Computed values

crystal & space group & theory & shear modulus [GPa] & Young's modulus [GPa] & Poisson ratio & density [g/cm³] & hydrostatic bulk modulus [GPa] & universal anisotropy index \\
\hline
intermetallic Sc2NiPd & P4/mmm, no. 123 & r²SCAN & 43.9 & 117 & 0.34 & 6.33 & 119 & 0.04 \\
Ba2RuIrGa6 & Fm-3m & r²SCAN & 47.6 & 120 & 0.26 & 7.23 & 83.9 & 1.8 \\